DFT results

[r²SCAN] orthorhombic GePd: high-energy cut-off of the phonon spectrum = 29 meV
[r²SCAN] Al4Sr in I4/mmm: high-energy cut-off of the phonon spectrum = 47 meV